Computed values

* NaAgF$_3$ (Cc, #9): HSE V/N 14.9 A^3/atom
* ThAu$_2$Si$_2$ (I4/mmm, #139): r²SCAN ρ$_{calc}$ 11.82 g/cm^3, energy relative to the most stable decomposition products 2 meV/atom, cohesion energy 5.00 eV per atom, density of states at the Fermi energy 0.29 per eV per atom
* MgMn$_4$O$_6$ (P$\bar{1}$, #2), neutral interstitial F atom, 33-atom cell, from the pure elements: r²SCAN (remark: doubtful: it includes the strain energy of another functional's geometry) E$_f$ -2.15 eV
* RhZnGe (P4/nmm, #129): r²SCAN net spin moment 0.00 μ_B/atom
* CsAlTiO$_4$ (Imm2, #44): HSE calculated E$_g$^dir 5.84 eV
* calcite CaCO$_3$ (R$\bar{3}$c, #167), at 5 GPa: HSE06@PBE calculated minimum vertical band gap 7.438 eV
* Tl2Hg2CdTe4 (Cc): GGA-PBEsol calculated band gap 0.38 eV
* TlGeBrF$_2$ (P2$_1$/m, #11): r2SCAN+rVV10 principal EFG component V$_{zz}$ at Br 19.51 10²¹ V/m², asymmetry parameter of the electric field gradient at the bromine site 0.01, ν$_{NQR}$(⁷⁹Br) 72.8 MHz, C$_Q$(⁷⁹Br) 145.59 MHz